When a chlorine-on-oxygen substitution in gamma-LiBO2 is calculated with r²SCAN with HSE06 band edges, the ZPL position for hole capture by a center of charge -1 is 6.58 eV, the reorganization energy for hole capture by the q = -1 defect is 3.28 eV, the average phonon energy ⟨ħω⟩ for hole trapping at a defect of charge -1 is 96 meV, the lower limit of the Huang-Rhys parameter for hole capture at q = -1 is 34.2, the classical NMP hole-capture barrier (initial charge state -1) is 0.83 eV and the Eem (radiative h⁺ capture, initial charge -1) is 3.30 eV.